{"formula": "Ca1 Cr1 La1 O6 Ti1", "sg": "Pc", "xc": "r2SCAN+U, with HSE06's ε∞", "highest phonon frequency at Γ with the non-analytical term correction [cm-1]": 766, "polar coupling factor 1/ε(∞) − 1/ε(0)": 0.1661}